| compound | space group | case | theory | calculated minimum direct band gap [eV] |
|---|---|---|---|---|
| orthorhombic CdAg2GeSe2Te2 (110) | Fmm2 | 15.3 Å thick | HSE06 | 1.600 |